First-principles data

We ran HSE06 on ordered Ba$_{0.5}$Ca$_{0.5}$CO$_3$ (space group C2/c) and found that its calculated band-gap energy is 6.75 eV.